{"compound": "PdTl6", "space_group": "P4/mmm", "method": "HSE06", "unit cell volume [Å³]": 196.3, "number of atoms in the cell": 7, "volume per atom [Å³]": 28.04}
{"compound": "K4Ag2NbVS8", "space_group": "F222", "method": "SevenNet-l3i5 (machine-learned potential)", "unit cell volume [Å³]": 1802, "number of atoms in the cell": 64}
{"compound": "BaWO4", "space_group": "Cmcm", "method": "r²SCAN", "unit cell volume [Å³]": 339.6, "number of formula units Z": 4, "volume per atom [Å³]": 14.15}
{"compound": "Ge5Si2C", "space_group": "P3m1", "method": "MACE-MPA-0 (machine-learned potential)", "unit cell volume (Z = 1) [Å³]": 158.6}
{"compound": "MgCu2In", "space_group": "P4/mmm", "method": "PET-OMat-S (machine-learned potential)", "unit cell volume [Å³]": 64.80, "number of formula units Z": 1}
{"compound": "LiGa3As2Te2", "space_group": "P-4m2", "method": "HSE06", "unit cell volume (Z = 1) [Å³]": 208.3}
{"compound": "Ni9Cu3Ga4", "space_group": "Pm-3m", "method": "r²SCAN", "unit cell volume [Å³]": 180.2, "number of formula units Z": 1}
{"compound": "trititanium aluminide (Ti3Al)", "space_group": "P6_3/mmc", "method": "r2SCAN+rVV10", "unit cell volume [Å³]": 131.5, "number of atoms in the cell": 8}
{"compound": "PbSrHf2O6", "space_group": "P4/mmm", "method": "SevenNet-0 (machine-learned potential)", "unit cell volume (10 atoms) [Å³]": 142.6, "volume per atom [Å³]": 14.26}
{"compound": "Cs2CaICl3", "space_group": "Immm", "method": "WC", "unit cell volume (14 atoms) [Å³]": 553.2}
{"compound": "Ti4RuCu", "space_group": "P4/mmm", "method": "HSE06", "unit cell volume (6 atoms) [Å³]": 91.58, "volume per atom [Å³]": 15.26}
{"compound": "AlIn3N4", "space_group": "P-43m", "method": "PET-OMat-S (machine-learned potential)", "unit cell volume [Å³]": 116.3, "number of formula units Z": 1, "volume per atom [Å³]": 14.54}